Calculated properties

* Ni6SiGe (I4/mmm): PBEsol volume of the unit cell 170.6 Å³, number of formula units Z 2, volume per atom 10.66 Å³
* Ga2PAs (P3m1): GFN1-xTB (tight binding) volume of the unit cell 278.8 Å³, number of atoms in the cell 12, volume per atom 23.23 Å³
* ScTaGa2As2 (F222): PBEsol volume of the unit cell 399.2 Å³, number of atoms in the cell 24, volume per atom 16.64 Å³
* In3BiSb2S6 (Cm): LDA volume of the unit cell (24 atoms) 583.4 Å³, volume per atom 24.31 Å³
* SrMg2Bi2 (P-3m1): r2SCAN volume of the unit cell (5 atoms) 160.0 Å³
* Na2CeSc2Se6 (C2/m): r2SCAN+rVV10 volume of the unit cell 563.6 Å³, number of atoms in the cell 22
* rock-salt SrSe (Fm-3m): r2SCAN volume of the unit cell (8 atoms) 247.7 Å³
* Al2BiP (I-42d): r2SCAN+rVV10 volume of the unit cell (Z = 4) 405.8 Å³